Crystal & Space group & Theory & Result \\
\hline
SrCd4Ge3 & P4/mmm, tetragonal & DFT (LDA) & cell volume (Z = 1) 178.8 Å³ \\
Hf2TiSb & P4/mmm, tetragonal & DFT-PBEsol & cell volume (Z = 1) 79.78 Å³ \\
InAlSbBi & R3m, rhombohedral & PBE+D3(BJ) & cell volume (hexagonal axes) 407.2 Å³; number of formula units Z 3 \\
Nb3VAu2 & C2/m, monoclinic & DFT-r2SCAN & cell volume 405.1 Å³; number of formula units Z 4 \\
BVSi2 & R3m, rhombohedral & DFT-PBEsol & cell volume (hexagonal axes) 146.9 Å³; number of formula units Z 3; volume per atom 12.24 Å³ \\
Lu5YCr2O12 & P1 & r2SCAN+U & cell volume (20 atoms) 257.2 Å³; volume per atom 12.86 Å³ \\
Sc2In2S & R-3m & PET-MAD-S 1.6 (machine-learned potential) & cell volume (hexagonal axes, Z = 3) 334.9 Å³ \\
YbFeF6 & R-3 & r2SCAN+U & cell volume (hexagonal axes) 368.6 Å³; number of atoms in the cell 24; volume per atom 15.36 Å³ \\